DFT (r2SCAN) run on PdCuAu2 (P4/mmm) finished: electrons per atom (filled shells, Pd 4d) = 9.5, band centre from the Fermi level (filled shells, Pd 4d) = -2.30 eV, electrons per atom (filled shells, Cu 3d) = 9.8, band centre from the Fermi level (filled shells, Cu 3d) = -2.12 eV, electrons per atom (filled shells, Au 5d) = 9.7, band centre from the Fermi level (filled shells, Au 5d) = -4.36 eV